Task: estimate the PET-OMat-S (machine-learned potential) result for the (110) AlCuNb surface (#107) (thickness t = 8.1 Å).
Answer: surface formation energy 1.83 J/m²